DFT results

Sn$_{3}$Se$_{2}$S$_{2}$ (C2/m, monoclinic), temp. 300 K
functional: r²SCAN+rVV10
median speed (heat carriers along the worst direction): 0.85 km/s
median lifetime (heat carriers along the worst direction): 19 ps

Ca$_{6}$AgAu$_{2}$ (Immm, orthorhombic), interchange of one Ag atom and one Au atom, charge: 0
functional: DFT (r2SCAN)
energy to exchange two nearby atoms: 0.26 eV

CaY$_{2}$O$_{4}$ (Pnma, orthorhombic), temp. 300 K
functional: DFT (r2SCAN)
median free path (heat carriers): 7.2 nm
median speed (heat carriers): 3.0 km/s
median lifetime (heat carriers): 2.1 ps

Y$_{5}$In$_{3}$S (P6$_{3}$/mcm, hexagonal)
functional: DFT (r2SCAN)
electrons per atom (filled shells, S 3p): 4.6
band centre from the Fermi level (filled shells, S 3p): -4.77 eV

AlBN$_{2}$ (P$\bar{4}$m2, tetragonal), temperature: 300, grain: 20, mass of: B, mass: 27.0
functional: Boltzmann equation in r²SCAN, with B's mass set to 27
mean lattice thermal conductivity at 300 K by the Boltzmann equation in r2SCAN, with one element's mass changed: 62.22 W/(m K)
lattice thermal conductivity in its best direction at 300 K by the Boltzmann equation in r2SCAN, with one element's mass changed: 69.51 W/(m K)
lattice thermal conductivity in its worst direction at 300 K by the Boltzmann equation in r2SCAN, with one element's mass changed: 47.62 W/(m K)
ratio of the best direction's lattice thermal conductivity to the worst's at 300 K by the Boltzmann equation in r2SCAN, with one element's mass changed: 1.46
mean lattice thermal conductivity with one isotope of each element at 300 K by the Boltzmann equation in r2SCAN, with one element's mass changed: 68.07 W/(m K)
mean width of the phonons, as a share of their frequency, at 300 K by the Boltzmann equation in r2SCAN, with one element's mass changed: 0.73 %

CsRbPtH$_{2}$ (R3m, rhombohedral)
functional: DFT (r2SCAN)
r2SCAN gap without the coupling: 2.64 eV

Cu3O2F2 (P21/c)
functional: DFT (r2SCAN)
largest spin moment on one atom: 0.702 μB

Ni$_{5}$Rh$_{6}$Ga (Immm, orthorhombic)
functional: DFT (r2SCAN)
site moments (Ga): -0.04 μB

LaZn2 (P63/mmc)
functional: DFT (r2SCAN)
width of hyperbolic range: 0.00 eV
mean interband ε2 from 800 to 2500 nm: 52

2D heterostructure SnSb$_{2}$Te$_{4}$/PtTeS
functional: r²SCAN+rVV10 with HSE06 band edges
remark: unreliable, as it has next to no gap; this method failed a lab check: barrier for holes
hole barrier from the lower sheet into the upper: -0.899 eV

Sn$_{3}$GeO$_{8}$ (Immm, orthorhombic), holes in the valence band
functional: r²SCAN with spin–orbit coupling
Seebeck coefficient at 600 K (doping 1e+18 per cm³): 641 μV/K
Seebeck coefficient at 600 K (doping 1e+19 per cm³): 443 μV/K
Seebeck coefficient at 600 K (doping 1e+20 per cm³): 251 μV/K
Seebeck coefficient at 600 K (doping 1e+21 per cm³): 98 μV/K

Nb$_{2}$AuC (R$\bar{3}$m, rhombohedral), (10$\bar{1}$0) plane strained biaxially by +1%
functional: DFT (r2SCAN)
remark: without LO-TO splitting
top optical phonon: 642 cm-1

CaMg$_{2}$AsSb(11$\bar{2}$0) (P3m1, trigonal), 9.0 Å thin film
functional: hybrid DFT (HSE06)
calculated smallest direct gap: 1.742 eV

Sr$_{2}$IrPt$_{3}$Si$_{4}$ (P$\bar{4}$m2, tetragonal)
functional: DFT (r2SCAN)
reflectance (450 nm): 48 %
reflectance (550 nm): 57 %
reflectance (633 nm): 60 %
reflectance (650 nm): 59 %

ZnSnP$_{4}$O$_{12}$ (C2/c, monoclinic)
functional: DFT (r2SCAN)
volume: 13.6 Å³/atom

MgBeTeS (R3m), temperature: 300, mass of: S, mass: 127.6
functional: Boltzmann equation in r²SCAN+rVV10, with S's mass set to 127.6
share of the lattice thermal conductivity that is tunnelling between modes at 300 K by the Boltzmann equation in r2SCAN, with one element's mass changed: 0.18 %
share of the heat-carrying phonons' scattering that is by four-phonon collisions at 300 K by the Boltzmann equation in r2SCAN, with one element's mass changed: 13.7 %
free path beyond which half of the heat is carried at 300 K by the Boltzmann equation in r2SCAN, with one element's mass changed: 98.4 nm
lattice thermal conductivity along a at 300 K by the Boltzmann equation in r2SCAN, with one element's mass changed: 34.31 W/(m K)
lattice thermal conductivity along b at 300 K by the Boltzmann equation in r2SCAN, with one element's mass changed: 34.31 W/(m K)
lattice thermal conductivity along c at 300 K by the Boltzmann equation in r2SCAN, with one element's mass changed: 22.49 W/(m K)